ordered Hg₀.₂₅Cd₀.₇₅Te [No. 121]
functional: r2SCAN+rVV10 and r2SCAN
remark: signs depend on the cell's orientation
piezoelectric strain constant d14: -4.7 pC/N
piezoelectric strain constant d36: -4.7 pC/N

Sr₃LaMnCrO₈ [No. 38]
functional: r2SCAN+U and HSE06
remark: signs depend on the cell's orientation
piezoelectric strain constant d15: 2.7 pC/N
piezoelectric strain constant d24: 2.2 pC/N
piezoelectric strain constant d31: 0.7 pC/N
piezoelectric strain constant d32: 0.4 pC/N
piezoelectric strain constant d33: -1.7 pC/N

K₄BaSi₃O₉ [No. 40]
functional: r²SCAN
remark: signs depend on the cell's orientation
piezoelectric strain constant d15: 3.2 pC/N
piezoelectric strain constant d24: 5.6 pC/N
piezoelectric strain constant d31: -0.1 pC/N
piezoelectric strain constant d32: 3.3 pC/N
piezoelectric strain constant d33: -3.8 pC/N

Ag₂ZnSiTe₄ [No. 82]
functional: r2SCAN+rVV10 and r2SCAN
remark: signs depend on the cell's orientation
piezoelectric strain constant d14: 6.6 pC/N
piezoelectric strain constant d15: 0.0 pC/N
piezoelectric strain constant d31: -1.3 pC/N
piezoelectric strain constant d36: -1.1 pC/N

ZnAlSbTe [No. 160]
functional: r2SCAN+rVV10 and r2SCAN
remark: signs depend on the cell's orientation
piezoelectric strain constant d15: 1.7 pC/N
piezoelectric strain constant d22: 0.9 pC/N
piezoelectric strain constant d31: 1.0 pC/N
piezoelectric strain constant d33: -0.8 pC/N